Computed values

crystal; symmetry; system; functional; remark; result
NaSnP; P6_3mc; n-type conduction; r2SCAN + spin-orbit coupling; The undoped crystal's own electrons and holes change the coefficient by 10 μV/K or more up to 10¹⁸ per cm³ at 900 K, and the second set's often at heavier doping and lower temperature too. Those values hang on the gap, and on giving electrons and holes the same relaxation time. r2SCAN usually makes a gap too narrow. HSE06 gives these bands a gap of 1.04 eV; "Seebeck coefficient at 300 K (doping 1e+18 per cm³) -481 μV/K; Seebeck coefficient at 300 K (doping 1e+19 per cm³) -289 μV/K; Seebeck coefficient at 300 K (doping 1e+20 per cm³) -128 μV/K; Seebeck coefficient at 300 K (doping 1e+21 per cm³) -34 μV/K"
alpha-bismuth telluride; -; n-type conduction; r2SCAN + spin-orbit coupling; The undoped crystal's own electrons and holes change the coefficient by 10 μV/K or more up to 10¹⁹ per cm³ at 300 K, up to 10¹⁹ at 600 K and up to 10²⁰ at 900 K, and the second set's often at heavier doping and lower temperature too. Those values, of which some even have their sign reversed, hang on the gap, and on giving electrons and holes the same relaxation time. r2SCAN usually makes a gap too narrow. HSE06 gives these bands a gap of 0.09 eV; "Seebeck coefficient at 300 K (doping 1e+18 per cm³) -21 μV/K; Seebeck coefficient at 300 K (doping 1e+19 per cm³) -178 μV/K; Seebeck coefficient at 300 K (doping 1e+20 per cm³) -56 μV/K"